Computed values

1. TiTa4 (R-3m), under biaxial strain of -1.2% in the (0001) plane: DFT (r2SCAN) out-of-plane strain ε_⊥ for the (0001) orientation 1.237 %